Computed values

## Cs2UNp2S6 (space group C2/m)
r2SCAN+rVV10 results
N$_{V}$ (300 K): 5.3e+19 cm⁻³
splitting between the top valence band and the next same-spin band: 0.26 eV
splitting between the highest spin-up and highest spin-down valence states: 2.20 eV

## Sr$_{5}$Ca$_{3}$Mn$_{5}$Ti$_{3}$O$_{24}$ (space group P1, #1)
r2SCAN+U results
N$_{V}$ (300 K): 1.9e+20 cm⁻³
splitting between the top valence band and the next same-spin band: 0.00 eV
splitting between the highest spin-up and highest spin-down valence states: 0.02 eV

## Cs2Hg2UBr6 (space group C2/m)
r2SCAN+rVV10 results
N$_{V}$ (300 K): 7.4e+20 cm⁻³
splitting between the top valence band and the next same-spin band: 0.00 eV
splitting between the highest spin-up and highest spin-down valence states: 0.57 eV

## K$_{3}$CuCl$_{5}$ (space group Ibam, #72)
r2SCAN+rVV10 results
N$_{V}$ (300 K): 2.2e+20 cm⁻³
splitting between the top valence band and the next same-spin band: 0.00 eV
splitting between the highest spin-up and highest spin-down valence states: 0.15 eV

## TiCrFeAl (space group F$\bar{4}$3m, #216)
DFT (r2SCAN) results
N$_{V}$ (300 K): 2.2e+19 cm⁻³
splitting between the top valence band and the next same-spin band: 0.00 eV
splitting between the highest spin-up and highest spin-down valence states: 0.50 eV

## Gd$_{4}$Si$_{2}$O$_{7}$Se$_{3}$ (space group I4$_{1}$/amd, #141)
DFT (r2SCAN) results
N$_{V}$ (300 K): 1.2e+19 cm⁻³
splitting between the top valence band and the next same-spin band: 0.22 eV
splitting between the highest spin-up and highest spin-down valence states: 0.07 eV

## CsEuP$_{4}$O$_{12}$ (space group P2$_{1}$/c, #14)
DFT (r2SCAN) results
N$_{V}$ (300 K): 5.3e+20 cm⁻³
splitting between the top valence band and the next same-spin band: 0.00 eV
splitting between the highest spin-up and highest spin-down valence states: 0.20 eV

## C$_{7}$H$_{14}$CuN$_{4}$S$_{2}$ (space group P2$_{1}$, #4)
r2SCAN+rVV10 results
N$_{V}$ (300 K): 1.8e+20 cm⁻³
splitting between the top valence band and the next same-spin band: 0.00 eV
splitting between the highest spin-up and highest spin-down valence states: 0.15 eV

## CeSe2Br2 (space group C2/m, No. 12)
r2SCAN+rVV10 results
N$_{V}$ (300 K): 6.8e+20 cm⁻³
energy separation ΔE to the next valence band: 0.31 eV

## ScPuO$_{4}$ (space group R$\bar{3}$m, #166)
DFT (r2SCAN) results
N$_{V}$ (300 K): 1e+20 cm⁻³
splitting between the top valence band and the next same-spin band: 0.00 eV
splitting between the highest spin-up and highest spin-down valence states: 1.04 eV

## AmGe2VO7 (space group C2)
r2SCAN+U results
N$_{V}$ (300 K): 5.4e+20 cm⁻³
splitting between the top valence band and the next same-spin band: 0.23 eV
splitting between the highest spin-up and highest spin-down valence states: 2.38 eV

## Cs2PaS3 (space group Cmcm)
r2SCAN+rVV10 results
N$_{V}$ (300 K): 9.2e+20 cm⁻³
splitting between the top valence band and the next same-spin band: 0.00 eV
splitting between the highest spin-up and highest spin-down valence states: 2.10 eV

## perovskite YTiO3 (space group Pnma)
r2SCAN+U results
N$_{V}$ (300 K): 6.1e+20 cm⁻³
splitting between the top valence band and the next same-spin band: 0.00 eV

## AgRhF$_{6}$ (space group P2$_{1}$/c, #14)
DFT (r2SCAN) results
N$_{V}$ (300 K): 1.5e+20 cm⁻³
splitting between the top valence band and the next same-spin band: 0.03 eV
splitting between the highest spin-up and highest spin-down valence states: 0.32 eV

## ScTi2O5 (space group Cc)
r2SCAN+U results
N$_{V}$ (300 K): 1.3e+20 cm⁻³
splitting between the top valence band and the next same-spin band: 0.08 eV

## AmSb$_{5}$O$_{12}$ (space group R$\bar{3}$m, #166)
DFT (r2SCAN) results
N$_{V}$ (300 K): 1.2e+21 cm⁻³
splitting between the top valence band and the next same-spin band: 0.03 eV
splitting between the highest spin-up and highest spin-down valence states: 1.42 eV